hexagonal Ag₂PdPt (space group P6₃/mmc, No. 194)
functional: r2SCAN meta-GGA
average Pd Bader charge: -0.12 e
average Pt Bader charge: -0.23 e
average Ag Bader charge: 0.18 e

Li3Au4Zn (space group P4/mmm)
functional: r2SCAN meta-GGA
density of states within about 0.2 eV of the Fermi energy: 0.246 states/eV per atom

YGa6 on InGaP2(001)
functional: r²SCAN with HSE06 band edges
remark: this method failed its lab check
E_c − E_F at the interface: 0.53 eV
E_F − E_v at the interface: 1.20 eV

cubic CoFe₁₄Pt (space group Pm3̄m, No. 221), neutral cobalt-on-iron antisite (site 1 of 3), 32-atom cell, from the pure elements
functional: N12
remark: doubtful: it includes the strain energy of another functional's geometry
E_form: -0.05 eV

hexagonal Al₉Pt₂Sr (space group P6/mmm, No. 191), on the lattice of SrCo2Al9
functional: DFT (PBEsol)
density of states within about 0.4 eV of the Fermi energy: 0.340 states/eV per atom

Hf2Cr3Ir (space group P63/mmc)
functional: r²SCAN + SOC
orbital moment μ_L of Hf with magnetisation parallel to [210]: 0.001 μB
orbital moment μ_L of Cr with magnetisation parallel to [210]: -0.037 μB
orbital moment μ_L of Cr for spins parallel to the c axis: -0.036 μB
orbital moment μ_L of Ir for spins parallel to the c axis: 0.010 μB

YScN2 (space group P4/mmm)
functional: r2SCAN meta-GGA
remark: has imaginary modes
phonon ω_min (imaginary modes negative): -168 1/cm
highest phonon frequency ω_max: 658 1/cm
maximum longitudinal phonon frequency at the Gamma point: 621 1/cm

tetragonal Ag₄Se₄Ti (space group I4̄2m, No. 121)
functional: r²SCAN + SOC
remark: The undoped crystal's own electrons and holes change the coefficient by 10 μV/K or more up to 10¹⁸ per cm³ at 900 K, and the second set's often at heavier doping and lower temperature too. Those values hang on the gap, and on giving electrons and holes the same relaxation time. r2SCAN usually makes a gap too narrow
intrinsic S at 600 K: 270 μV/K
intrinsic S at 900 K: 335 μV/K